r²SCAN+rVV10 gives Y3IrI3 (space group P2_1/m) a computed band gap in the presence of spin-orbit coupling of 0.00 eV. r2SCAN meta-GGA gives Pd12InBi3 (space group P4/mmm) a computed band gap in the presence of spin-orbit coupling of 0.00 eV.